r²SCAN gives Ba2Ag2O5 in P42/m (remark: the magnetic order is undecided) a total magnetic moment per formula unit of 0.11 μB. r2SCAN+rVV10 predicts that Ti3ZnO in Pm-3m has a total magnetic moment per formula unit of 0.00 μB. r²SCAN gives Y3MgRu2 in P4/mmm, #123 a total magnetic moment per formula unit of 0.00 μB. r²SCAN gives KCu2TaSe4 in Ama2, #40 a total magnetic moment per formula unit of 0.00 μB. r2SCAN+U+rVV10 predicts that triclinic CuV2O6 has a total magnetic moment per formula unit of 0.00 μB. r²SCAN gives K2TlCrF6 in Fm-3m, #225 (remark: another spin order may be lower) a total magnetic moment per formula unit of 3.0 μB. r²SCAN predicts that HfPt2CdSb2 in I-42d, #122 has a total magnetic moment per formula unit of 0.00 μB. HSE06+D3 gives Na2MgSi in P4/nmm, #129 a total magnetic moment per formula unit of 0.00 μB.